Q: What does PBEsol, with HSE06's band energies give for Sn2O3 [R-3]?
A: The ρ_acoustic/ρ_total for holes, to the nearest 5% is 0.00 %, the hole momentum relaxation time is 27 fs, the mobility of holes in the c direction for tetragonal, trigonal or hexagonal symmetry is 75 cm² V⁻¹ s⁻¹, the hole mobility along the highest-mobility axis (full matrix elements) is 75 cm² V⁻¹ s⁻¹, the thermopower magnitude at a hole density of 10¹⁸ cm⁻³ from the same model is 410 uV/K and the m*_DOS,h (HSE06 bands) is 0.76 m_0.